We ran LDA on Cd1 Co1 Se2 (No. 115) (remark: not the ground state) and found that its unit cell volume (4 atoms) is 86.44 Å³.
When Mg6 S2 Se3 Te1 (No. 5) is calculated with GGA-PBEsol, the unit cell volume is 621.6 Å³, the number of atoms in the cell is 24 and the volume per atom is 25.90 Å³.
When Si4 Ti3 W1 (No. 6) is calculated with GGA-PBE, the unit cell volume is 117.2 Å³ and the number of atoms in the cell is 8.
When Ba3 O7 Sr4 (No. 71) is calculated with r²SCAN, the unit cell volume is 531.4 Å³, the number of formula units Z is 2 and the volume per atom is 18.98 Å³.